According to r²SCAN, Sc₃Ge₂ [R-3] has an average net Bader charge per Sc atom of 1.44 e and an average net Bader charge per Ge atom of -2.15 e.
According to TM, a neutral Au vacancy (4-fold site) in Au4GeP10 [R3m] (30-atom cell, from the pure elements) (remark: doubtful: it includes the strain energy of another functional's geometry) has a defect formation enthalpy ΔH_f of 0.6 eV.
At the r²SCAN level, Rh₇La₃B₂ [I4/mmm] shows an average net Bader charge per La atom of 1.37 e, an average net Bader charge per Rh atom of -0.58 e and an average net Bader charge per B atom of -0.03 e.
At the r²SCAN with HSE06 band edges level, W2B on F-terminated diamond(001) (remark: this method failed its lab check) shows an n-type Schottky barrier of 0.78 eV and a p-type Schottky barrier of 4.52 eV.